DFT results

Crystal & Symmetry & System & Method & Lowest optical phonon at the zone centre (negative if imaginary) [cm⁻¹] \\
\hline
LaTi2Ga2 & I4/mmm & same cell size and shape as LaSc2Ga2 & PET-OMat-S (machine-learned potential) & 83.43 \\
RbTlCuAuI4 & C2 & uniaxially strained by +1% along [100], zero transverse strain & r2SCAN & 19.11 \\
RbMg4Sb3 & P4/mmm & P = 2 GPa & vdW-DF2 & 53.12 \\
Ba4PtP & P2/m & biaxially strained by +1% in the (010) plane & PBEsol & 44.37 \\